| Compound | Symmetry | Method | Unit cell volume [Å³] | Number of atoms in the cell | Volume per atom [Å³] |
|---|---|---|---|---|---|
| K2HgSiSe4 | I-42m | DFT (LDA) | 400.3 | 16 | 25.02 |